Calculated properties

r2SCAN+rVV10 gives cubic GaIn7Sb8 (F-43m) a modulus of rigidity (G) of 23 GPa and a Young's modulus of elasticity of 60 GPa.